Simulation summary

| Compound | Symmetry | System | Method | Remark | Result |
|---|---|---|---|---|---|
| MnGe6Se8 | R-3 | - | r2SCAN+rVV10 | - | density-of-states mass of conduction electrons 2.2 m_0; effective density of states at the conduction band edge at room temperature 8.1e+19 cm⁻³; E(next same-spin CB) − E(lowest CB) 0.00 eV; opposite-spin CB edge relative to the overall CB minimum 0.95 eV; hole effective mass m_h* 0.85 m_0; hole density-of-states effective mass 0.71 m_0 |
| ordered Mn5Sn1.5Ge1.5 | P-62m | - | r²SCAN | - | lowest formation energy of an A_B + B_A antisite defect pair -0.31 eV |
| Mo2PbSrO8 | I-4m2 | - | r²SCAN | - | cell volume per atom 17.0 Å3/atom |
| Al2Ga2PAs3 | Pmm2 | - | GGA-PBEsol | without LO-TO splitting | highest Γ-point phonon frequency 419 1/cm |
| CdRu2Sc3 | P4/mmm | - | r²SCAN | - | Sc 3d PDOS at E_F (states/eV/Sc atom) 0.54; Ru 4d PDOS at E_F (states/eV/Ru atom) 0.31; Cd 4d PDOS at E_F (states/eV/Cd atom) 0.014 |
| Co7Sc2 | C2/m | - | r²SCAN | - | n(Sc 3d) per atom summed over filled states 2.0; DOS-weighted average of E − E_F over occupied Sc 3d states -2.39 eV; n(Co 3d) per atom summed over filled states 7.8; DOS-weighted average of E − E_F over occupied Co 3d states -2.75 eV |
| IrMg2P | Amm2 | - | r²SCAN | - | 44 component of the elastic stiffness tensor in Voigt notation 34.5 GPa; 55 component of the elastic stiffness tensor in Voigt notation 38.5 GPa; 66 component of the elastic stiffness tensor in Voigt notation 41.0 GPa |
| Fe2TeO6 (iron(III) tellurate) | P4_2/mnm | neutral Te vacancy defect, Te-rich | r2SCAN+U | - | unrelaxed E_form 13.62 eV; change in net magnetisation 2 μ_B |
| Ga2Ti6O(110) surface | Fm-3m | 2 Ti termination above Ti2Ga2O | r²SCAN | - | displacement of surface titanium atoms away from the middle of the slab -0.17 Å |
| Zr2ScB6 | P6/mmm | - | r²SCAN | - | interband imaginary permittivity ε″ at 3 eV 15; interband imaginary permittivity ε″ at 5 eV 8.2 |
| Ag2W2O7 | C2/m | - | r2SCAN shifted to the HSE06 gap | - | long-wavelength refractive index 2.08; high-frequency dielectric constant 4.35; refractive index at 589 nm 2.18; zero-frequency electronic birefringence Δn(0) 0.174; birefringence at 589 nm 0.216; Abbe number V_d 14 |
| SrZrSe3 (strontium zirconium selenide) | Pnma | - | HSE06 | - | cell volume per atom 26.1 Å3/atom |
| SrTaF7 | P21/m | (010) surface, 14.4 Å film | r2SCAN+rVV10+SOC | - | surface energy σ 0.43 J/m2 |
| Mn3K2F8 | C2/m | - | r2SCAN+U | - | principal component of the electric field gradient at the potassium site -1.54 ×10²¹ V/m²; asymmetry parameter of the electric field gradient at K 0.45; abs(C_Q) for K 2.24 MHz; highest-frequency K NQR line 1.16 MHz |
| tetragonal strontium titanium trioxide | I4/mcm | Sr antisite on the Ti site, at the chemical potential limit most favorable to the defect | r2SCAN with HSE06 band edges | By its imaginary polar vibration the perfect crystal would distort at 0 K, and these numbers are for the undistorted form | formation energy at the VBM for charge state -1 6.27 eV; formation energy at the VBM for charge state -2 7.00 eV |
| SnBi3Sr2Ba2O12 | R-3 | - | r2SCAN+rVV10 | - | minimum plasma frequency over polarization directions 2.09 eV; ratio of the two largest principal plasma energies (smaller/larger) 1; α_sol (flat surface) 79 %; luminous transmittance in daylight (200 nm film) 11 %; −Re(ε)/Im(ε) at a wavelength of 555 nm 0.00; spectral reflectance at 555 nm 10 % |